Computed values

formula  space group  functional  result
V₂CrFeAgCsO₉  P2₁/m  r2SCAN+U  volume of the conventional unit cell 470.1 Å³; number of atoms in the cell 30; volume per atom 15.67 Å³
Sn₆InCu  R3̄  LDA  volume of the conventional unit cell (hexagonal axes, 24 atoms) 594.3 Å³